copper chromium tin sulfide CuCrSnS4 in P4122, no. 91, gap: HSE06, wavelength: 248, period: 100, width: 30, height: 150 by r²SCAN with the gap of HSE06, with independent particles -> 248 nm refractive index (RI) of the film 2.52, thin-film extinction coefficient (k) at λ = 248 nm 1.27